| compound | symmetry | case | functional | remark | result | measured |
|---|---|---|---|---|---|---|
| TlInB2O6 | R-3 | -3% biaxial strain in the (11-20) plane | PET-OMAD-S (machine-learned potential) | - | mean atomic volume 11 A^3/atom | - |
| orthorhombic CaLa2O4 | Pnma, #62 | holes | r²SCAN+SOC | - | thermoelectric power at 900 K and a carrier density of 1e+18 cm⁻³ 762 μV/K; thermoelectric power at 900 K and a carrier density of 1e+19 cm⁻³ 564 μV/K; thermoelectric power at 900 K and a carrier density of 1e+20 cm⁻³ 366 μV/K; thermoelectric power at 900 K and a carrier density of 1e+21 cm⁻³ 175 μV/K | - |
| tetragonal Ba2CaPt4Sn3 | P-4m2, #115 | - | DFT-r2SCAN | - | Im ε_inter at ħω = 3 eV 9.9; Im ε_inter at ħω = 5 eV 5.6 | - |
| tetragonal ZnAl2GeN4 | I-42m, #121 | - | DFT-r2SCAN | - | electron effective mass in the ab plane 0.26 m_e; electron effective mass m_e* along the c direction 0.33 m_e | - |
| tetragonal HfZrGe | I4/mmm, #139 | - | DFT-r2SCAN | - | Hf 5d electron count per atom (filled states) 3.2; band center ε_5d − E_F of occupied Hf states -1.84 eV; Zr 4d electron count per atom (filled states) 3.0; band center ε_4d − E_F of occupied Zr states -1.73 eV; Ge 4s electron count per atom (filled states) 1.3; band center ε_4s − E_F of occupied Ge states -8.93 eV | - |
| antiperovskite Ti3TlC | - | - | DFT-r2SCAN | - | EFG V_zz (C) 0.02 ×10²¹ V/m² | - |
| LiNbO3-type magnesium metastannate | - | 300 K | DFT-r2SCAN | - | lattice thermal conductivity along the a axis 16 W/(m K); κ_L along b 16 W/(m K); lattice thermal conductivity along [001] 21 W/(m K) | MgSnO3 (phase not stated): thermal conductivity 0.0761 W/(cm K) (317.3 K, bulk density 5.18 g/cm3, water absorption 0.26%) |
| rhombohedral NiB4 | R-3m, #166 | (0001) in-plane biaxial strain of +2%, no out-of-plane cell relaxation | DFT-PBEsol | without LO-TO splitting | highest-frequency Γ mode without LO–TO splitting 926 cm⁻¹ | - |
| F-43m CdSe (110) on a Pm-3m BaSnO3 (100) substrate | - | - | r²SCAN+rVV10 with HSE06 band edges | - | E_v(CdSe) - E_v(BaSnO3) 2.00 eV; E_c(CdSe) - E_c(BaSnO3) 0.807 eV | - |
| monoclinic TlY2Ta3O12 | P2/c, #13 | - | DFT-r2SCAN | - | calculated bandgap energy 3.0 eV | - |
| Ce2SeS2 | Immm | - | DFT-HSE06 | - | calculated smallest valence-to-conduction band separation at the same k-point 2.85 eV | - |
| tetragonal Sr4BiNTe | I4mm, #107 | - | r²SCAN+rVV10 shifted to the HSE06 gap | - | static index of refraction (electronic only) 2.60; electronic dielectric constant 6.77; refractive index at 589 nm 3.09; optical anisotropy Δn in the long-wavelength limit 0.058; Δn(589 nm) 0.286; direct optical absorption onset E_onset at 1 μm⁻¹ 1.95 eV | - |
| orthorhombic Nb2RhGa | Pmmm, #47 | - | DFT-r2SCAN | - | resistivity–mean free path product along the worst axis 12.9 ×10⁻¹⁶ Ω m² | - |
| Cs2Rb4Be2O5 | C2/m | - | DFT-r2SCAN | - | splitting of the top two valence bands 0.01 eV | - |
| rhombohedral Pt2Sn3 | R-3c, #167 | - | DFT (LDA) | doubtful: it includes the strain energy of another functional's geometry | formation energy per atom -0.4 eV/atom | - |
| chalcopyrite silver selenogallate | - | - | DFT-PBEsol | - | a-axis lattice constant 5.924 Å; c 11.15 Å; mass per unit volume 5.696 g/cm3; nearest-neighbor distance averaged over all atoms 2.477 Å; average distance between Ag and its 4 nearest neighbours 2.600 Å | a = 5.985, c = 10.9 Å (chalcopyrite, 298 K), density 5.84 g/cm³ (chalcopyrite, X-ray) |
| monoclinic strontium tin oxide (SrSnO3) | P21/m, #11 | - | DFT-r2SCAN | - | bulk modulus B 64 GPa | - |
| hexagonal SrLa2Ge6 | P6/mmm, #191 | - | DFT-r2SCAN | - | real part of the dielectric function at 633 nm -9.4; Im(ε) at 633 nm 20 | - |
| Y2MnIr3P4 | P-4m2 | - | DFT-r2SCAN | - | d_NN(Ir–P) 2.33 Å; d_NN(Mn–P) 2.45 Å; d_NN(Y–P) 3.08 Å | - |
| GeTeSe | P21/m | at 300 K | r²SCAN+rVV10 | - | lattice thermal conductivity along the a axis 0.78 W/(m K); κ_L along b 2.9 W/(m K); lattice thermal conductivity along [001] 0.86 W/(m K) | - |
| monoclinic Li5ReO6 | C2/m, #12 | Li-site vacancy, 4h position, fractional coordinates 0, 0.17, 0.5 | r²SCAN with HSE06 band edges | - | (0/-) acceptor level above the valence band 1.44 eV; (0/-) acceptor level below the conduction band 2.16 eV | - |
| monoclinic La2AuCu | Pm, #6 | - | DFT-HSE06 | - | mean atomic volume 27 A^3/atom | - |
| monoclinic NaBiMn2Cl8 | P2/m, #10 | - | r²SCAN+U+rVV10 shifted to the HSE06 gap | - | refractive index at 589 nm for light polarized at 43° to a 1.99; index of refraction for b-polarized light (589 nm) 2.01; refractive index at 589 nm at 44° to the c axis 2.02 | - |
| Ni8AuCuSn2 | P3m1 | - | DFT-r2SCAN | - | density of states N(E) averaged over approximately E_F ± 0.4 eV 0.924 states/eV per atom | - |
| iridarsenite (IrAs2) | P21/c | - | DFT-r2SCAN | - | highest lattice vibrational frequency 318 cm⁻¹; DOS-weighted average phonon frequency ω_av 201 cm⁻¹; Debye temperature from the mean phonon frequency 385 K; largest phonon band gap 0 cm⁻¹; zero-point energy 37.3 meV/atom; mass-specific isochoric heat capacity at 298 K 0.201 kJ/(kg K) | - |
| monoclinic Ba2P7Br(001) | P21/m, #11 | top layer P, then P and Ba, from the bulk band edges | r²SCAN+rVV10 | - | surface electron affinity (EA) 2.9 eV | - |
| tetragonal Mg4TeSe2S | P-4m2, #115 | Mg-site vacancy, 2g position, fractional coordinates 0, 0.5, 0.15, growth environment where the defect forms most readily | r²SCAN+rVV10 with HSE06 band edges | - | formation energy E_f of the defect with charge +2 for a Fermi level at the top of the valence band 1.70 eV; formation energy E_f of the defect with charge -1 for a Fermi level at the top of the valence band 2.71 eV; formation energy E_f of the defect with charge -2 for a Fermi level at the top of the valence band 4.82 eV | - |
| Ca4Mg3Au | P4/mmm | - | DFT-r2SCAN | - | real part of the dielectric function at 633 nm -6.6; Im(ε) at 633 nm 7.4 | - |
| orthorhombic Ca2ScZn3 | Cmmm, #65 | - | DFT-r2SCAN | - | modulus of rigidity 30.4 GPa; modulus of elasticity 75.3 GPa; Poisson's ratio σ 0.24; mass per unit volume 4.02 g/cm3; hydrostatic bulk modulus 47.6 GPa; universal anisotropy index A^U 0.85 | - |
| rhombohedral CaAcPS | R3m, #160 | - | r²SCAN+rVV10 | - | electron effective mass in the ab plane 0.38 m_e; electron effective mass m_e* along the c direction 0.35 m_e | - |
| monoclinic KCoRuCl6 | C2, #5 | - | r²SCAN+U+rVV10 shifted to the HSE06 gap | - | refractive index at 589 nm at 10° to the c axis 1.87; refractive index at 589 nm for light polarized at 11° to a 1.98; index of refraction for b-polarized light (589 nm) 2.02 | - |
| tetragonal Ba3InSe4Br | I4/mcm, #140 | Mg substitutional on In | DFT-HSE06 | - | (+/-) transition level above the valence band 0.76 eV; (+/-) transition level below the conduction band 2.39 eV | - |